Simulation summary

Task: estimate the r2SCAN result for AuCu3-type YIn3.
Answer: unit-cell volume 98.20 Å³ and number of formula units Z 1

Task: estimate the PBEsol result for Ir3Pd2 (I4/mmm).
Answer: unit-cell volume (Z = 2) 142.4 Å³ and volume per atom 14.24 Å³

Task: estimate the r2SCAN+U+rVV10 result for Mg4FeO5 (C2/m).
Answer: cell volume (40 atoms) 376.8 Å³

Task: estimate the LDA result for In2Al4NSb5 (P3m1).
Answer: unit cell volume 324.9 Å³ and number of atoms in the cell 12

Task: estimate the SevenNet-0 (machine-learned potential) result for NaCrSe2 (R3m).
Answer: unit cell volume (hexagonal axes) 254.4 Å³ and number of formula units Z 3

Task: estimate the r2SCAN result for Ba8Nb7O24 (P3m1).
Answer: volume of the unit cell 564.7 Å³, number of atoms in the cell 39 and volume per atom 14.48 Å³

Q: What does r2SCAN+U give for TiV2O6 (Fdd2)?
A: The unit-cell volume (Z = 8) is 802.1 Å³.

Task: estimate the r2SCAN result for MoHg2P2S2 (P3m1).
Answer: unit cell volume (Z = 1) 154.4 Å³

Q: What does PBE give for Pd3FeSn2 (Pnma)?
A: The unit cell volume is 411.6 Å³ and the number of atoms in the cell is 24.

Q: What does r2SCAN+SOC give for Sc2CuIn (P4/mmm)?
A: The unit cell volume is 78.63 Å³, the number of formula units Z is 1 and the volume per atom is 19.66 Å³.

Task: estimate the SevenNet-0 (machine-learned potential) result for RbYIn2I6 (R3).
Answer: conventional cell volume (hexagonal axes) 1529 Å³, number of atoms in the cell 30 and volume per atom 50.96 Å³

Task: estimate the optPBE-vdW result for Al2In2N2PAs (Cm).
Answer: cell volume 298.5 Å³ and number of formula units Z 2